DFT results

Within DFT (r2SCAN), a neutral oxygen-site vacancy in LaOS in No. 64 (O-rich chemical potentials) is found to have a formation energy of 6.81 eV.